DFT results

## Al3AuSc6 [P2_1/m]
r²SCAN results
E_form: -0.46 eV per atom